| crystal | symmetry | system | theory | result |
|---|---|---|---|---|
| TbGa3 | P63/mmc | - | r2SCAN meta-GGA | mean Bader charge (Tb) 1.45 e; mean Bader charge (Ga) -0.48 e |
| orthorhombic MnFe₃O₅ | Cmcm | at a temperature of 300 K | r²SCAN+U | frequency below which heat is carried in 100 nm grains (50%) 108 cm-1; frequency below which heat is carried in 100 nm grains (90%) 290 cm-1 |